Computed values

Cs2 Cu1 K1 P2 Rb2 in R-3m was studied in DFT-HSE06, where its unit cell volume (hexagonal axes) equals 826.9 Å³ and its number of atoms in the cell equals 24.
Within r2SCAN+rVV10, Br8 Na3 Tc1 in C222 is found to have a unit cell volume of 704.2 Å³, a number of formula units Z of 2 and a volume per atom of 29.34 Å³.
Within DFT-PBEsol, Cu1 Ge1 Zn2 in P63/mmc is found to have a unit cell volume (Z = 2) of 119.3 Å³.
I8 Ra1 Sr3 in R-3m was studied in r2SCAN+rVV10, where its unit cell volume (hexagonal axes) equals 1715 Å³ and its number of formula units Z equals 3.
Within DFT-PBEsol, Al3 Cu1 Pt2 in P4/mmm is found to have a unit cell volume (Z = 1) of 83.44 Å³.
C1 Mo1 N3 Ti3 in R3m was studied in DFT-r2SCAN, where its unit cell volume (hexagonal axes, Z = 3) equals 234.0 Å³.
Li1 Pt6 Zr1 in P4/mmm was studied in PET-OMat-S (machine-learned potential), where its unit cell volume (8 atoms) equals 124.6 Å³ and its volume per atom equals 15.57 Å³.
Within DFT-PBEsol, Au6 Mg1 Pd1 in I4/mmm is found to have a unit cell volume of 265.4 Å³ and a number of atoms in the cell of 16.
Within DFT-r2SCAN, Cd1 N2 Si1 in R3m is found to have a unit cell volume (hexagonal axes, 12 atoms) of 146.5 Å³ and a volume per atom of 12.21 Å³.
W5Si3-type Cr5Si3 was studied in DFT-PBEsol, where its unit cell volume equals 365.8 Å³, its number of atoms in the cell equals 32 and its volume per atom equals 11.43 Å³.
Ge1 O2 in P63/mmc was studied in rigid-ion Morse (force field), where its unit cell volume (12 atoms) equals 249.6 Å³.
Within DFT-r2SCAN, Tm6FeBi2 in P-62m is found to have a unit cell volume (Z = 1) of 239.8 Å³.
Al3Ni in Pm-3m was studied in EAM (force field), where its unit cell volume (Z = 1) equals 54.94 Å³.
Cs2CdSe2O6 in R-3m was studied in revTPSS, where its unit cell volume (hexagonal axes) equals 627.8 Å³ and its number of formula units Z equals 3.
Within PBE+U, Nb1 O5 Ta1 in C2/m is found to have a unit cell volume (Z = 4) of 395.4 Å³ and a volume per atom of 14.12 Å³.
Within PET-MAD-S 1.6 (machine-learned potential), At2 Cs2 Na2 O1 in I4/mmm is found to have a unit cell volume (Z = 2) of 533.1 Å³.
Within DFT (LDA), orthorhombic CaZrO3 in Pnma is found to have a unit cell volume of 247.0 Å³ and a number of formula units Z of 4.
Within r2SCAN+SOC, Pt3 Ta1 in Pm-3m is found to have a unit cell volume (Z = 1) of 62.52 Å³.
B1 Ca1 Ru2 Zn2 in P4/mmm was studied in OFR2, where its unit cell volume (Z = 1) equals 93.51 Å³.
Within PBE+U, Cu4 Eu3 Ga7 in C2/m is found to have a unit cell volume (28 atoms) of 542.9 Å³.
Mo1 Re1 S4 in P-6m2 was studied in PBE+D3(BJ), where its unit cell volume equals 102.0 Å³ and its number of atoms in the cell equals 6.
Al2 Ga1 N3 in P3m1 was studied in MACE-MPA-0 (machine-learned potential), where its unit cell volume equals 65.97 Å³ and its number of formula units Z equals 1.
Bi3 In1 Zn3 in P-62m was studied in r2SCAN+rVV10, where its unit cell volume equals 166.6 Å³ and its number of atoms in the cell equals 7.
Within DFT-r2SCAN, Bi4 Cl5 O8 Y3 in P4mm is found to have a unit cell volume of 354.6 Å³ and a number of formula units Z of 1.